Simulation summary

| formula | symmetry | case | theory | result |
|---|---|---|---|---|
| ordered Sc2Se0.5S2.5 | C2/m | - | r2SCAN+rVV10 | mean atomic volume 21.8 Å^3/atom |
| ZnSnxGe1−xAs2 (x = 0.5) | I-42d | disordered solid solution | HSE06 | computed Eg (with SOC) 0.79 eV; computed bowing constant of the band gap 0.23 eV |